Simulation summary

Q: What does LDA give for MgZnTe2 in P3m1, #156?
A: The unit cell volume (8 atoms) is 242.1 Å³ and the volume per atom is 30.26 Å³.

Task: estimate the PBE result for Ir2Pt6B in I4/mmm, #139.
Answer: unit cell volume (18 atoms) 264.2 Å³

Task: estimate the PET-OMat-S (machine-learned potential) result for potassium indium tungstate in P-3m1, #164.
Answer: unit cell volume (Z = 1) 228.8 Å³

Q: What does r2SCAN give for cesium arsenate in R3m, #160?
A: The unit cell volume (hexagonal axes) is 576.2 Å³, the number of formula units Z is 3 and the volume per atom is 24.01 Å³.